At the r2SCAN level, Ra₂MgUO₆ (radium magnesium uranium oxide) (space group Fm3̄m) shows a mean Ra Bader volume of 25.1 Å^3, a mean Mg Bader volume of 5.0 Å^3, a mean U Bader volume of 13.6 Å^3 and a mean O Bader volume of 14.1 Å^3.
According to PBEsol, intermetallic LaTi₂Mn₃ (space group P4/mmm) has a D_calc of 7.061 g/cm3, a mean distance to the closest neighbouring atom of 2.648 Å, a unit-cell parameter a of 3.016 Å, a cell length c of 10.33 Å and an average nearest-neighbor distance at the 14-coordinate La site of 3.177 Å.
According to HSE06, PbZnS₂ (lead zinc sulfide) (space group Pmn2₁) (remark: without LO-TO splitting) has a highest Γ-point phonon frequency of 330 cm^-1.
At the r2SCAN level, Sc₈Ge₃AsTe₄ (space group R3̄m) shows an abs. cross section per particle volume (small sphere in water, 400–700 nm) of 14 μm²/μm³ and an abs. cross section per particle volume (small sphere in water, 700–1350 nm) of 4.1 μm²/μm³.
At the r2SCAN level, TiInSbO₆ (space group P3̄1c) shows an electron effective mass for density of states calculations of 0.83 m0, an effective conduction band density of states (300 K) of 1.9e+19 cm⁻³, an energy of the next conduction band above the lowest one of 0.00 eV, an effective mass of a hole (m*h) of 5.1 m0, a density-of-states mass md* for holes of 20 m0 and an effective density of states at the valence band edge at room temperature of 2.3e+21 cm⁻³.
According to r2SCAN, HgCuAgGeS₄ (space group I4̄) (at a temperature of 300 K) has a grain-interior phonon thermal conductivity parallel to a at 100 nm grain size of 0.71 W m-1 K-1, a lattice contribution to the thermal conductivity along b within one grain of size 100 nm of 0.71 W m-1 K-1 and a c-axis κph within one 100 nm crystallite of 0.49 W m-1 K-1.
At the LAK level, WOF₃ (space group Cmcm) shows a N(E) within ~0.2 eV of EF of 0.730 states/eV per atom.
At the r²SCAN+rVV10 level, LaY₂Se₃ (lanthanum yttrium selenide) (space group Immm) shows a Vzz at the La nucleus of -5.35 ×10²¹ V/m², an EFG asymmetry parameter η at the La site of 0.29, a magnitude of the La quadrupole coupling constant of 26.6 MHz, a highest La NQR frequency of 5.66 MHz, a Vzz at the Y nucleus of 1.91 ×10²¹ V/m² and an EFG asymmetry parameter η at the Y site of 0.05.